First-principles data

At the PET-OMAD-S (machine-learned potential) level, LaTlSe2 in P63/mmc shows a volume of 30.7 Å³ per atom.
At the DFT (r2SCAN) level, Sm2Co15Ga2 in R-3m shows a resistivity times mean free path along worst axis of 18.8 ×10⁻¹⁶ Ω m² and a spin polarisation of current of 60 %.